First-principles data

Crystal	Symmetry	Theory	λ	Mean free path of electrons at 300 K [nm]
intermetallic VAl	Cmmm	DFT-PBEsol	0.266	8.981